Calculated properties

| formula | symmetry | case | theory | remark | result |
|---|---|---|---|---|---|
| (010)-oriented monoclinic NbGdO4 surface | C2/c | slab thickness = 16.5 Å | HSE | - | surface EA 3.23 eV |
| Ti2NbAu | P4/mmm | - | r²SCAN | - | ε2^inter(3 eV) 16; ε2^inter(5 eV) 8.2 |
| triclinic KC2O4N5·2H2O | P1 | - | r²SCAN+rVV10 | - | E_hull 482 meV atom⁻¹; cohesive energy (E_coh) 4.24 eV atom⁻¹; calculated density 1.96 g/cm^3 |
| monoclinic Ni2Y3Ge4 | C2/m | - | r²SCAN | - | ħω_p 2.89 eV; square root of the mean-square Fermi velocity 3.71 ×10⁵ m/s; electrical resistivity times electron MFP 23.4 ×10⁻¹⁶ Ω m²; lowest plasma frequency ωp 2.05 eV; largest principal plasma frequency 3.34 eV; electrical resistivity times electron mean free path (ρ·λ) for transport along the best axis 19.0 ×10⁻¹⁶ Ω m² |
| hexagonal Au5Zr | P-62m | - | r²SCAN | - | free-carrier plasma energy without interband screening 5.16 eV; lowest volume plasmon energy Ep 10.70 eV; αs (opaque sample) 46 %; daylight transmittance of a 10 nm film 28 %; spectral width of the indefinite-permittivity range 0.00 eV; average interband ε₂ between 800 and 2500 nm 20 |
| Ca5Si2O8(SO4) | Pnma | - | r²SCAN + spin-orbit coupling | - | spin-splitting energy ΔE (VB) 0.00 meV; valence-band spin-splitting coefficient α 0.00 eV Å; CB spin splitting 0.00 meV; spin-splitting coefficient αCB 0.00 eV Å |
| Mo72Al28 metallic glass | - | - | r²SCAN | a learned potential made the glass; some cells are partly ordered; this method failed its lab check | κ_tot at 600 K 10.9 W m⁻¹ K⁻¹ |
| SrCaSi | F-43m | - | PBEsol+D3(BJ) | doubtful: it includes the strain energy of another functional's geometry | ΔEf -0.40 eV atom⁻¹ |